formula & space group & functional & E above hull [meV atom⁻¹] & energy of cohesion [eV per atom] & total DOS at the Fermi energy [per eV per atom] & unenhanced Sommerfeld coefficient γ [mJ/(mol K²)] & D_calc [g/cm^3] \\
\hline
CaLaRh5As2 & P4/mmm & r2SCAN & 58 & 5.07 & 0.42 & 9.00 & 8.73 \\